{"formula": "Ag2ReCl7", "sg": "C2/c", "xc": "r²SCAN+rVV10", "unit cell volume [Å³]": 1031, "number of atoms in the cell": 40, "volume per atom [Å³]": 25.77}
{"formula": "TaTiP", "sg": "No. 62", "xc": "GGA-PBEsol", "conventional cell volume (Z = 4) [Å³]": 174.3}